hexagonal LiTl$_{3}$Mo$_{2}$O$_{8}$ (space group P6$_{3}$mc, No. 186) by r2SCAN shifted to the HSE06 gap -> index of refraction at 589 nm for light polarized perpendicular to the c-axis 2.15, real part of the refractive index for E ∥ c at 589 nm 2.16
monoclinic C$_{6}$H$_{10}$Cl$_{2}$N$_{2}$ (space group C2/c, No. 15) by r2SCAN+rVV10 shifted to the HSE06 gap -> n(589 nm) at 20° from c 1.61, refractive index n along [010] at λ = 589 nm 1.83, n (λ = 589 nm, E at 14° to a) 1.85
orthorhombic Li$_{4}$CeO$_{4}$ (space group Cmcm, No. 63) by r2SCAN shifted to the HSE06 gap -> refractive index along the a axis at 589 nm 2.01, refractive index n along [010] at λ = 589 nm 1.92, real part of the refractive index for E ∥ c at 589 nm 1.98
rhombohedral CsAtCl$_{2}$ (space group R-3m, No. 166) by r2SCAN+rVV10 shifted to the HSE06 gap -> index of refraction at 589 nm for light polarized perpendicular to the c-axis 1.77, real part of the refractive index for E ∥ c at 589 nm 2.40
orthorhombic RbMgInO$_{3}$ (space group Cmcm, No. 63) by r2SCAN shifted to the HSE06 gap -> refractive index along the a axis at 589 nm 1.84, refractive index n along [010] at λ = 589 nm 1.83, real part of the refractive index for E ∥ c at 589 nm 1.83
tetragonal CsGdS$_{4}$ (space group P4/nbm, No. 125) by r2SCAN+rVV10 shifted to the HSE06 gap -> index of refraction at 589 nm for light polarized perpendicular to the c-axis 2.58, real part of the refractive index for E ∥ c at 589 nm 2.24
orthorhombic SrAu$_{2}$SiSe$_{4}$ (space group I222, No. 23) by r2SCAN+rVV10 shifted to the HSE06 gap -> refractive index along the a axis at 589 nm 3.04, refractive index n along [010] at λ = 589 nm 2.74, real part of the refractive index for E ∥ c at 589 nm 2.99
rhombohedral BiAuIn$_{4}$Se$_{8}$ (space group R3m, No. 160) by r2SCAN shifted to the HSE06 gap + SOC -> index of refraction at 589 nm for light polarized perpendicular to the c-axis 3.84, real part of the refractive index for E ∥ c at 589 nm 3.76
monoclinic GaH$_{2}$P$_{3}$O$_{10}$ (space group P2$_{1}$/c, No. 14) by r2SCAN shifted to the HSE06 gap -> n(589 nm) at 33° from c 1.57, refractive index n along [010] at λ = 589 nm 1.58, n (λ = 589 nm, E at 56° to a) 1.59
RbHoGeS3 (space group P21/m, no. 11) by r2SCAN+rVV10 shifted to the HSE06 gap -> n(589 nm) at 21° from c 2.35, n (λ = 589 nm, E at 41° to a) 2.58, refractive index n along [010] at λ = 589 nm 3.20
monoclinic Li$_{4}$ZnBr$_{6}$ (space group Cc, No. 9) by r2SCAN+rVV10 shifted to the HSE06 gap -> n (λ = 589 nm, E at 12° to a) 1.77, refractive index n along [010] at λ = 589 nm 1.78, n(589 nm) at 29° from c 1.79
monoclinic AgMg(SeO$_{3}$)$_{2}$ (space group C2/m, No. 12) by r2SCAN shifted to the HSE06 gap -> n (λ = 589 nm, E at 5° to a) 1.89, refractive index n for 589 nm light polarised almost normal to the a–b plane 2.57, refractive index n along [010] at λ = 589 nm 4.40
rhombohedral Mn$_{3}$GeBr$_{8}$ (space group R-3m, No. 166) by r2SCAN+U+rVV10 shifted to the HSE06 gap -> index of refraction at 589 nm for light polarized perpendicular to the c-axis 2.18, real part of the refractive index for E ∥ c at 589 nm 2.10
Cu2FeInS4 (space group I-42m) by r2SCAN shifted to the HSE06 gap -> index of refraction at 589 nm for light polarized perpendicular to the c-axis 4.08, real part of the refractive index for E ∥ c at 589 nm 4.73
LiPr2AgO2Se2 (space group P-4m2) by r2SCAN shifted to the HSE06 gap -> index of refraction at 589 nm for light polarized perpendicular to the c-axis 2.58, real part of the refractive index for E ∥ c at 589 nm 2.50
triclinic Li$_{8}$OsO$_{6}$ (space group P-1, No. 2) by r2SCAN shifted to the HSE06 gap -> n (λ = 589 nm, E at 36° to a) 1.97, n(589 nm) at 12° from c 2.02, principal refractive index at 589 nm (4° from b) 2.56
Na2ScCrS4 (space group P2/m) by r2SCAN shifted to the HSE06 gap -> index of refraction at 589 nm for light polarized perpendicular to the ab-plane 2.46, refractive index along the a axis at 589 nm 2.78, refractive index n along [010] at λ = 589 nm 2.80
Rb2CuCl3F (space group Amm2) by r2SCAN+rVV10 shifted to the HSE06 gap -> refractive index along the a axis at 589 nm 1.54, refractive index n along [010] at λ = 589 nm 1.71, real part of the refractive index for E ∥ c at 589 nm 1.67
triclinic V$_{2}$O$_{3}$F$_{3}$ (space group P1, No. 1) by r2SCAN+U shifted to the HSE06 gap -> n (λ = 589 nm, E at 54° to a) 2.07, principal refractive index at 589 nm (18° from b) 2.20, n(589 nm) at 26° from c 2.38
rhombohedral TlSrTeBr (space group R3m, No. 160) by r2SCAN+rVV10 shifted to the HSE06 gap -> index of refraction at 589 nm for light polarized perpendicular to the c-axis 2.53, real part of the refractive index for E ∥ c at 589 nm 2.49
tetragonal Ba$_{2}$MnF$_{6}$ (space group I4/mmm, No. 139) by r2SCAN+U shifted to the HSE06 gap -> index of refraction at 589 nm for light polarized perpendicular to the c-axis 1.58, real part of the refractive index for E ∥ c at 589 nm 1.57
monoclinic KLuGeSe$_{3}$ (space group P2$_{1}$/m, No. 11) by r2SCAN+rVV10 shifted to the HSE06 gap -> n(589 nm) at 20° from c 2.58, n (λ = 589 nm, E at 39° to a) 2.71, refractive index n along [010] at λ = 589 nm 4.47
hexagonal terbium bromide (space group P6$_{3}$/mmc, No. 194) by r2SCAN+rVV10 shifted to the HSE06 gap -> index of refraction at 589 nm for light polarized perpendicular to the c-axis 1.79, real part of the refractive index for E ∥ c at 589 nm 1.98
CuF2 (space group Pbcn) by r2SCAN shifted to the HSE06 gap -> refractive index along the a axis at 589 nm 1.66, refractive index n along [010] at λ = 589 nm 1.70, real part of the refractive index for E ∥ c at 589 nm 1.57